Computed values

- Fe2P3O10Cl [C2]: r2SCAN volume of the conventional unit cell 494.7 Å³, number of formula units Z 2
- CsTaNbSe4 [Pmm2]: r2SCAN volume of the conventional unit cell 392.1 Å³, number of formula units Z 2
- BaCaRh6Ge4 [P6/mmm, hexagonal]: PBEsol volume of the conventional unit cell 208.1 Å³, number of formula units Z 1, volume per atom 17.34 Å³
- LaAuInGa2 [Imm2, orthorhombic]: HISS volume of the conventional unit cell 219.6 Å³, number of formula units Z 2
- CsS [P-62m, hexagonal]: r2SCAN volume of the conventional unit cell (12 atoms) 483.4 Å³, volume per atom 40.28 Å³
- ScInBN3 [P-3m1, trigonal]: r2SCAN volume of the conventional unit cell 153.7 Å³, number of formula units Z 2
- Na5Hg3 [Pbam, orthorhombic]: PBE volume of the conventional unit cell (Z = 2) 449.1 Å³
- Si3Ge2Sn [I-4m2]: TM volume of the conventional unit cell (12 atoms) 271.4 Å³, volume per atom 22.62 Å³
- MgPt6Si [P4/mmm, tetragonal]: HSE06 volume of the conventional unit cell 117.6 Å³, number of formula units Z 1
- MgHf2C [R-3m]: OFR2 volume of the conventional unit cell (hexagonal axes, 12 atoms) 212.1 Å³
- Zn3SSe2 [Imm2]: PET-MAD-S 1.6+D3(BJ) (machine-learned potential) volume of the conventional unit cell 255.3 Å³, number of formula units Z 2
- TaSn2 [P6_422, hexagonal]: r2SCAN+D3(BJ)-ATM volume of the conventional unit cell (9 atoms) 182.8 Å³